Calculated properties

Q: What does DFT (r2SCAN) give for CdSc₂S₄ (space group No. 227)?
A: The isochoric specific heat capacity (298 K) is 0.479 kJ/(kg K).